monoclinic Ag1 S12 Ti6 (C2/m) by r2SCAN => shear modulus G 23.0 GPa, Young's modulus of elasticity 57.8 GPa, Poisson coefficient 0.25, density 3.36 g/cm^3, bulk modulus 29.2 GPa, universal anisotropy index (5G_V/G_R + K_V/K_R − 6) 6.2
monoclinic Al3 Fe6 Mn1 (P21/m) by r2SCAN => shear modulus G 67 GPa, Young's modulus of elasticity 171 GPa
trigonal Cd2 P2 Sr1 (P-3m1) by r2SCAN => shear modulus G 37.2 GPa, Young's modulus of elasticity 92.2 GPa, Poisson coefficient 0.24, density 5.18 g/cm^3, bulk modulus 58.9 GPa, universal anisotropy index (5G_V/G_R + K_V/K_R − 6) 0.09
Y2Fe5Al5 (Pmmm) by r2SCAN => shear modulus G 67.9 GPa, Young's modulus of elasticity 167 GPa, Poisson coefficient 0.23, density 5.04 g/cm^3, bulk modulus 101 GPa, universal anisotropy index (5G_V/G_R + K_V/K_R − 6) 0.28
tetragonal niobium digermanide (NbGe2) (I4/mmm) by r2SCAN => shear modulus G 124 GPa, Young's modulus of elasticity 292 GPa
monoclinic Al2 Ge2 O7 (C2/m) by r2SCAN => shear modulus G 74.8 GPa, Young's modulus of elasticity 198 GPa, Poisson coefficient 0.32, density 4.40 g/cm^3, bulk modulus 184 GPa, universal anisotropy index (5G_V/G_R + K_V/K_R − 6) 0.85
WPtCu (P4/nmm) by r2SCAN => shear modulus G 96.5 GPa, Young's modulus of elasticity 256 GPa, Poisson coefficient 0.32, density 17.3 g/cm^3, bulk modulus 239 GPa, universal anisotropy index (5G_V/G_R + K_V/K_R − 6) 0.71
La2Cu (I4/mmm) by r2SCAN => shear modulus G 20.4 GPa, Young's modulus of elasticity 52.4 GPa, Poisson coefficient 0.28, density 6.52 g/cm^3, bulk modulus 40.1 GPa, universal anisotropy index (5G_V/G_R + K_V/K_R − 6) 0.17
BaSr3Zr4O12 (Pm) by r2SCAN => shear modulus G 86.6 GPa, Young's modulus of elasticity 220 GPa, Poisson coefficient 0.27, density 5.62 g/cm^3, bulk modulus 158 GPa, universal anisotropy index (5G_V/G_R + K_V/K_R − 6) 0.02
α-B2O3 (P3121) by r2SCAN => shear modulus G 50 GPa, Young's modulus of elasticity 113 GPa; vs observed: B2O3 (amorphous): shear modulus 6.4 GPa (solid-like (unrelaxed) modulus of the glass), Young's modulus 17 GPa
Zr2AlSi3 (Amm2) by r2SCAN => shear modulus G 94.7 GPa, Young's modulus of elasticity 227 GPa, Poisson coefficient 0.20, density 4.76 g/cm^3, bulk modulus 123 GPa, universal anisotropy index (5G_V/G_R + K_V/K_R − 6) 0.40
β-nickel diphosphate by r2SCAN+U => shear modulus G 69 GPa, Young's modulus of elasticity 178 GPa
Ca2CdO2Cl2 (C2/m) by r2SCAN => shear modulus G 23.0 GPa, Young's modulus of elasticity 60.6 GPa, Poisson coefficient 0.31, density 3.52 g/cm^3, bulk modulus 53.5 GPa, universal anisotropy index (5G_V/G_R + K_V/K_R − 6) 0.80
monoclinic As1 Se3 Te1 (P21/m) by r2SCAN+rVV10 => shear modulus G 16 GPa, Young's modulus of elasticity 41 GPa
cubic cupric sulfide (CuS) (F-43m) by r2SCAN => shear modulus G 18 GPa, Young's modulus of elasticity 51 GPa
orthorhombic Mo2 O4 Si1 (Fddd) by r2SCAN+U => shear modulus G 58 GPa, Young's modulus of elasticity 150 GPa
Nd2Co2In (Cmmm) by r2SCAN => shear modulus G 33 GPa, Young's modulus of elasticity 85 GPa
orthorhombic Ag2 Ge1 S1 Te2 (Cmc21) by r2SCAN+rVV10 => shear modulus G 12.7 GPa, Young's modulus of elasticity 35.2 GPa, Poisson coefficient 0.38, density 5.82 g/cm^3, bulk modulus 48.6 GPa, universal anisotropy index (5G_V/G_R + K_V/K_R − 6) 0.40
orthorhombic Ca1 Ni2 O4 (Pbcm) by r2SCAN+U => shear modulus G 83.8 GPa, Young's modulus of elasticity 211 GPa, Poisson coefficient 0.26, density 5.20 g/cm^3, bulk modulus 145 GPa, universal anisotropy index (5G_V/G_R + K_V/K_R − 6) 0.12
rhombohedral cobalt metatitanate (CoTiO3) (R-3) by r2SCAN+U => shear modulus G 77 GPa, Young's modulus of elasticity 204 GPa
tetragonal Fe8 Zn1 (I4/mmm) by r2SCAN => shear modulus G 55.4 GPa, Young's modulus of elasticity 149 GPa, Poisson coefficient 0.35, density 7.92 g/cm^3, bulk modulus 163 GPa, universal anisotropy index (5G_V/G_R + K_V/K_R − 6) 3.2
monoclinic In1 Ni1 Pd4 (C2/m) by r2SCAN => shear modulus G 46.3 GPa, Young's modulus of elasticity 127 GPa, Poisson coefficient 0.37, density 11 g/cm^3, bulk modulus 164 GPa, universal anisotropy index (5G_V/G_R + K_V/K_R − 6) 1.8
tetragonal Er1 Ge2 Ru2 (I4/mmm) by r2SCAN => shear modulus G 64.4 GPa, Young's modulus of elasticity 169 GPa, Poisson coefficient 0.31, density 9.83 g/cm^3, bulk modulus 152 GPa, universal anisotropy index (5G_V/G_R + K_V/K_R − 6) 0.21
tetragonal Al2 Ir1 Ni2 Pd1 Ti2 (P-4m2) by r2SCAN => shear modulus G 52.1 GPa, Young's modulus of elasticity 143 GPa, Poisson coefficient 0.37, density 8.59 g/cm^3, bulk modulus 190 GPa, universal anisotropy index (5G_V/G_R + K_V/K_R − 6) 4.7
tetragonal La3 N3 Zn1 (P4/mmm) by r2SCAN => shear modulus G 62.7 GPa, Young's modulus of elasticity 159 GPa, Poisson coefficient 0.27, density 6.84 g/cm^3, bulk modulus 113 GPa, universal anisotropy index (5G_V/G_R + K_V/K_R − 6) 0.05
YPd3Al2 (P63/mmc) by r2SCAN => shear modulus G 56.9 GPa, Young's modulus of elasticity 148 GPa, Poisson coefficient 0.30, density 7.45 g/cm^3, bulk modulus 125 GPa, universal anisotropy index (5G_V/G_R + K_V/K_R − 6) 0.06
Cu3Sb (P-3) by r2SCAN => shear modulus G 23 GPa, Young's modulus of elasticity 63 GPa
monoclinic Ag4 Se2 Te1 (C2/m) by r2SCAN => shear modulus G 12 GPa, Young's modulus of elasticity 32 GPa
tetragonal Cd2 Hg2 Te5 Zn1 (I-4m2) by r2SCAN+rVV10 => shear modulus G 15.0 GPa, Young's modulus of elasticity 40.4 GPa, Poisson coefficient 0.35, density 6.63 g/cm^3, bulk modulus 44.6 GPa, universal anisotropy index (5G_V/G_R + K_V/K_R − 6) 0.94
monoclinic In1 Sb1 Se1 (Pm) by r2SCAN+rVV10 => shear modulus G 10.8 GPa, Young's modulus of elasticity 27.9 GPa, Poisson coefficient 0.29, density 5.23 g/cm^3, bulk modulus 19.8 GPa, universal anisotropy index (5G_V/G_R + K_V/K_R − 6) 2.6
rhombohedral Ge1 Se8 Ti4 (R-3m) by r2SCAN => shear modulus G 32.4 GPa, Young's modulus of elasticity 77.3 GPa, Poisson coefficient 0.19, density 5.02 g/cm^3, bulk modulus 40.1 GPa, universal anisotropy index (5G_V/G_R + K_V/K_R − 6) 0.79
monoclinic La1 O11 Ta3 Zr1 (C2) by r2SCAN => shear modulus G 64.6 GPa, Young's modulus of elasticity 172 GPa, Poisson coefficient 0.33, density 7.36 g/cm^3, bulk modulus 171 GPa, universal anisotropy index (5G_V/G_R + K_V/K_R − 6) 1.2